DFT results

At the r2SCAN level, Ca5As4P4 (C2/m) shows a molar heat capacity at constant volume at 50 K of 77 J/(mol K), a molar heat capacity at constant volume at 100 K of 183 J/(mol K), a molar heat capacity at constant volume at 200 K of 269 J/(mol K), a molar heat capacity at constant volume at 298 K of 296 J/(mol K), a molar heat capacity at constant volume at 600 K of 317 J/(mol K) and a molar heat capacity at constant volume at 1000 K of 321 J/(mol K). At the r2SCAN level, orthorhombic In2Cu2O5 (Pna21, no. 33) shows a vibrational entropy S_vib at T = 50 K of 12.6 J/(mol K), a vibrational entropy S_vib at T = 100 K of 46.8 J/(mol K), a vibrational entropy S_vib at T = 200 K of 122.4 J/(mol K), a vibrational entropy S_vib at T = 298 K of 187.2 J/(mol K), a vibrational entropy S_vib at T = 600 K of 325.8 J/(mol K) and a vibrational entropy S_vib at T = 1000 K of 435.6 J/(mol K). According to r²SCAN+rVV10, amorphous 44.9Al2O3-34.8ZrO2-20.3MgO (mol%) (remark: a learned potential made the glass) has a vibrational entropy S_vib at 300 K of 1.80 k_B per atom and a zero-point energy of 83.0 meV per atom. At the r2SCAN level, Y3Sc2Ag3 (Immm) shows an energy above the convex hull of 23 meV per atom, an E_coh of 3.85 eV atom⁻¹, a density of states at the Fermi level of 0.92 per eV per atom, a bare Sommerfeld coefficient of 17.28 mJ/(mol K²) and a ρ of 5.85 g/cm³. According to r2SCAN, tetragonal Zn2Pt2Sr (P4/nmm, no. 129) has an energy above the convex hull of 1 meV per atom, an E_coh of 3.98 eV atom⁻¹, a density of states at the Fermi level of 0.31 per eV per atom, a bare Sommerfeld coefficient of 3.60 mJ/(mol K²), a ρ of 10.43 g/cm³ and a ΔE_f with SOC of -0.728 eV atom⁻¹. According to r2SCAN, orthorhombic Co4La3P4 (Immm, no. 71) has an energy above the convex hull of 147 meV per atom, an E_coh of 5.00 eV atom⁻¹, a density of states at the Fermi level of 0.73 per eV per atom, a bare Sommerfeld coefficient of 18.8 mJ/(mol K²) and a ρ of 6.85 g/cm³. At the r2SCAN level, monoclinic In4Ca (C2/m, no. 12) shows an E_coh of 2.68 eV atom⁻¹, a density of states at the Fermi level of 0.27 per eV per atom, a bare Sommerfeld coefficient of 3.25 mJ/(mol K²) and a ρ of 6.02 g/cm³. At the r2SCAN level, tetragonal Rh5Ca2GeSi2 (P4/mbm, no. 127) shows an energy above the convex hull of 79 meV per atom, an E_coh of 5.27 eV atom⁻¹, a density of states at the Fermi level of 0.23 per eV per atom, a bare Sommerfeld coefficient of 5.5 mJ/(mol K²) and a ρ of 7.60 g/cm³. At the PET-MAD, harmonic, on a structure that the potential relaxed and DFT didn't level, orthorhombic NbSnF6 (Cmce, no. 64) shows an upper edge divided by lower edge of the lowest-frequency gap in the phonon spectrum computed with a machine-learning force field (1 without a gap) of 1, a vibrational zero-point energy calculated with a machine learning force field of 49.5 meV per atom and a vibrational entropy at 298 K by a learned potential of 201.6 J/(mol K). At the PBEsol+DMFT level, the (100) surface of TbRu2P2 (I4/mmm) (6.0 Å film) shows a Sommerfeld coefficient γ of 5.970 mJ/(mol K²). According to r2SCAN, orthorhombic Ta2C (Pbcn, no. 60) has a vibrational entropy S_vib at T = 50 K of 5.1 J/(mol K), a vibrational entropy S_vib at T = 100 K of 22.2 J/(mol K), a vibrational entropy S_vib at T = 200 K of 51.6 J/(mol K), a vibrational entropy S_vib at T = 298 K of 73.5 J/(mol K), a vibrational entropy S_vib at T = 600 K of 119.1 J/(mol K) and a vibrational entropy S_vib at T = 1000 K of 155.7 J/(mol K). When Ta2C (P-3m1) is measured, the standard entropy is 83.3 J/(mol K) (298 K). According to harmonic phonons in HSE06 (with PBEsol+U's Born charges), Mg2VO4 (I41/amd) has a vibrational entropy at 298 K (HSE06) of 104.3 J/(mol K), a heat capacity at 298 K in the harmonic approximation (HSE06) of 127.4 J/(mol K), a first phononic band gap edge ratio ω_top/ω_bottom from HSE06 (1 when there is no gap) of 1.03, an ω_max(Γ) (HSE06, no LO-TO splitting) of 797 cm-1, a HSE06 imaginary soft-mode frequency (most negative value, 0 if none) of 0 cm-1 and a wavenumber of the lowest-lying q = 0 optical phonon at the HSE06 level (negative for an unstable mode) of 198 cm-1. According to r²SCAN+U, triclinic FeSnB2O6 (P-1, no. 2) has a vibrational entropy S_vib at T = 50 K of 5 J/(mol K), a vibrational entropy S_vib at T = 100 K of 28 J/(mol K), a vibrational entropy S_vib at T = 200 K of 87 J/(mol K), a vibrational entropy S_vib at T = 298 K of 142 J/(mol K), a vibrational entropy S_vib at T = 600 K of 271 J/(mol K) and a vibrational entropy S_vib at T = 1000 K of 385 J/(mol K). At the r2SCAN level, Hf2Ni6Ga (P-3m1) shows an energy above the convex hull of 91 meV per atom, an E_coh of 5.26 eV atom⁻¹, a density of states at the Fermi level of 0.47 per eV per atom, a bare Sommerfeld coefficient of 9.90 mJ/(mol K²), a ρ of 10.98 g/cm³ and a ΔE_f with SOC of -0.427 eV atom⁻¹. At the r²SCAN+rVV10 level, LaCuSe2 (P2/m) shows a vibrational entropy S_vib at T = 50 K of 22.0 J/(mol K), a vibrational entropy S_vib at T = 100 K of 63.2 J/(mol K), a vibrational entropy S_vib at T = 200 K of 122.8 J/(mol K), a vibrational entropy S_vib at T = 298 K of 160.4 J/(mol K), a vibrational entropy S_vib at T = 600 K of 229.2 J/(mol K) and a vibrational entropy S_vib at T = 1000 K of 279.6 J/(mol K). At the r2SCAN level, monoclinic Bi2RhMg8 (C2/m, no. 12) shows an energy above the convex hull of 111 meV per atom, an E_coh of 2.33 eV atom⁻¹, a density of states at the Fermi level of 0.29 per eV per atom, a bare Sommerfeld coefficient of 7.5 mJ/(mol K²), a ρ of 4.69 g/cm³ and a ΔE_f with SOC of -0.161 eV atom⁻¹.